First-principles data

intermetallic CaPd5AlGa (I4mm) by PBEsol => V/N 15.5 A^3/atom